tetragonal Ho₅SiS₄(001) (space group #87)
functional: RPBE
remark: on (001), next to Ho and Si
dissociation barrier of adsorbed N₂ (RPBE): 1.74 eV
activation barrier Ea for dissociating gaseous N₂ on the surface, calculated with the RPBE functional: 1.50 eV
DFT-RPBE energy of side-by-side N₂ dissociation products: -0.73 eV
RPBE energy of the N₂ dissociation transition state relative to the gas-phase molecule and clean surface: 1.503 eV